DFT results

We ran DFT-r2SCAN on thortveitite-type indium germanate (C2/m) and found that its conventional cell volume (Z = 2) is 285.4 Å³.
When V4RuRh3 (Pmc21) is calculated with DFT-r2SCAN, the conventional cell volume (Z = 2) is 216.0 Å³.
We ran DFT-r2SCAN on In3NP2 (Imm2) and found that its conventional cell volume (12 atoms) is 262.7 Å³ and its volume per atom is 21.89 Å³.
We ran DFT-HSE06 on ScAu (P4/nmm) and found that its conventional cell volume is 81.93 Å³ and its number of atoms in the cell is 4.
We ran HSEsol on cubic boron phosphide and found that its conventional cell volume is 91.52 Å³ and its number of formula units Z is 4.
We ran PET-OMat-S (machine-learned potential) on MgCoO2 (R3m) (remark: not the ground state) and found that its conventional cell volume (hexagonal axes, Z = 6) is 294.9 Å³.
We ran PET-OMat-S (machine-learned potential) on ordered Hf1.5Zr0.5CN (Cmmm) and found that its conventional cell volume (16 atoms) is 195.5 Å³.
When Sr4(BO3)2(O2) (P-1) is calculated with DFT-r2SCAN, the conventional cell volume is 415.5 Å³, the number of formula units Z is 2 and the volume per atom is 14.84 Å³.
We ran PET-OMat-S (machine-learned potential) on Al5As4Sb (R3m) and found that its conventional cell volume (hexagonal axes) is 744.1 Å³, its number of atoms in the cell is 30 and its volume per atom is 24.80 Å³.
We ran r2SCAN+rVV10 on ordered Sr0.5Ca0.5MgBi2 (I4mm) and found that its conventional cell volume (16 atoms) is 487.2 Å³ and its volume per atom is 30.45 Å³.
When Ca4SiO2 (P2/m) is calculated with DFT-r2SCAN, the conventional cell volume is 1319 Å³, the number of atoms in the cell is 70 and the volume per atom is 18.84 Å³.
We ran revTPSS on Sc2FeAl4Sn2 (I4/mmm) and found that its conventional cell volume is 335.3 Å³ and its number of atoms in the cell is 18.